First-principles data

compound & space group & method & theoretical smallest direct gap [eV] \\
\hline
In$_6$GaPAs$_6$ & R3m & HSE12 & 0.521 \\